Computed values

Compound & Space group & Method & Remark & Result \\
\hline
Ca2Pd3Ge & R-3m & r2SCAN + SOC & The undoped crystal's own electrons and holes change the coefficient by 10 μV/K or more up to 10²¹ per cm³ at 300 K, up to 10²¹ at 600 K and up to 10²¹ at 900 K, and the second set's often at heavier doping and lower temperature too. Those values, of which some even have their sign reversed, hang on the overlap, and on giving electrons and holes the same relaxation time & Seebeck coefficient S$_a$ of the undoped material at 300 K -2 μV K⁻¹; Seebeck coefficient S$_a$ of the undoped material at 600 K -4 μV K⁻¹; Seebeck coefficient S$_a$ of the undoped material at 900 K -6 μV K⁻¹; intrinsic Seebeck coefficient along the c axis at 300 K -13 μV K⁻¹; intrinsic Seebeck coefficient along the c axis at 600 K -22 μV K⁻¹; intrinsic Seebeck coefficient along the c axis at 900 K -27 μV K⁻¹ \\
DyNiSb & F$\bar{4}$3m, No. 216 & r2SCAN + SOC & The undoped crystal's own electrons and holes change the coefficient by 10 μV/K or more up to 10¹⁹ per cm³ at 600 K and up to 10²⁰ at 900 K, and the second set's often at heavier doping and lower temperature too. Those values hang on the gap, and on giving electrons and holes the same relaxation time. In the DFT code and without spin-orbit coupling, HSE06 gives these bands a gap of 0.45 eV & Seebeck coefficient at zero doping and T = 300 K 143 μV K⁻¹; Seebeck coefficient at zero doping and T = 600 K 60 μV K⁻¹; Seebeck coefficient at zero doping and T = 900 K 25 μV K⁻¹ \\
BaCa2Te3 & P-3m1 & r2SCAN + SOC & - & Seebeck coefficient S$_a$ of the undoped material at 900 K -256 μV K⁻¹ \\
In3SbS6 & P21/m & r2SCAN + SOC & - & Seebeck coefficient at zero doping and T = 900 K -612 μV K⁻¹ \\
BeZnSn$_2$As$_4$ & I$\bar{4}$, No. 82 & HSE06 + SOC & - & Seebeck coefficient S$_a$ of the undoped material at 600 K -416 μV K⁻¹; Seebeck coefficient S$_a$ of the undoped material at 900 K -250 μV K⁻¹; intrinsic Seebeck coefficient along the c axis at 600 K -209 μV K⁻¹; intrinsic Seebeck coefficient along the c axis at 900 K -3 μV K⁻¹ \\
BiPd$_2$O$_4$ & P$\bar{1}$, No. 2 & HSE06 + SOC & - & Seebeck coefficient at zero doping and T = 300 K 184 μV K⁻¹; Seebeck coefficient at zero doping and T = 600 K 151 μV K⁻¹; Seebeck coefficient at zero doping and T = 900 K 136 μV K⁻¹ \\
Ag2ZnSnTe4 & I-4 & r2SCAN + SOC & The undoped crystal's own electrons and holes change the coefficient by 10 μV/K or more up to 10¹⁹ per cm³ at 600 K and up to 10¹⁹ at 900 K, and the second set's often at heavier doping and lower temperature too. Those values, of which some even have their sign reversed, hang on the gap, and on giving electrons and holes the same relaxation time. r2SCAN usually makes a gap too narrow. HSE06 gives these bands a gap of 0.69 eV & Seebeck coefficient at zero doping and T = 300 K -336 μV K⁻¹; Seebeck coefficient at zero doping and T = 600 K -156 μV K⁻¹; Seebeck coefficient at zero doping and T = 900 K -72 μV K⁻¹ \\
GaAl$_4$P$_5$ & Imm2, No. 44 & r2SCAN + SOC & - & Seebeck coefficient S$_a$ of the undoped material at 900 K -203 μV K⁻¹; Seebeck coefficient along b at zero doping and T = 900 K -310 μV K⁻¹; intrinsic Seebeck coefficient along the c axis at 900 K -278 μV K⁻¹ \\
NbNiAs & Pnma, No. 62 & r2SCAN + SOC & The undoped crystal's own electrons and holes change the coefficient by 10 μV/K or more up to 10²¹ per cm³ at 300 K, up to 10²¹ at 600 K and up to 10²¹ at 900 K, and the second set's often at heavier doping and lower temperature too. Those values, of which some even have their sign reversed, hang on the overlap, and on giving electrons and holes the same relaxation time. r2SCAN can close a real gap. HSE06 gives these bands no gap & Seebeck coefficient at zero doping and T = 300 K 14 μV K⁻¹; Seebeck coefficient at zero doping and T = 600 K 4 μV K⁻¹; Seebeck coefficient at zero doping and T = 900 K -2 μV K⁻¹ \\
Pb$_2$CdUO$_6$ & P2$_1$/c, No. 14 & r2SCAN + SOC & - & Seebeck coefficient at zero doping and T = 900 K 892 μV K⁻¹ \\
CsPt2Se3 & R-3m & HSE06 + SOC & - & Seebeck coefficient S$_a$ of the undoped material at 900 K -629 μV K⁻¹; intrinsic Seebeck coefficient along the c axis at 900 K -731 μV K⁻¹ \\
Ag2HgGeTe2Se2 & Fmm2 & r2SCAN + SOC & The undoped crystal's own electrons and holes change the coefficient by 10 μV/K or more up to 10¹⁹ per cm³ at 300 K, up to 10²⁰ at 600 K and up to 10²⁰ at 900 K, and the second set's often at heavier doping and lower temperature too. Those values, of which some even have their sign reversed, hang on the overlap, and on giving electrons and holes the same relaxation time. r2SCAN can close a real gap. HSE06 gives these bands a gap of 0.20 eV & Seebeck coefficient S$_a$ of the undoped material at 300 K 20 μV K⁻¹; Seebeck coefficient S$_a$ of the undoped material at 600 K 29 μV K⁻¹; Seebeck coefficient S$_a$ of the undoped material at 900 K 26 μV K⁻¹; Seebeck coefficient along b at zero doping and T = 300 K -110 μV K⁻¹; Seebeck coefficient along b at zero doping and T = 600 K -138 μV K⁻¹; Seebeck coefficient along b at zero doping and T = 900 K -148 μV K⁻¹ \\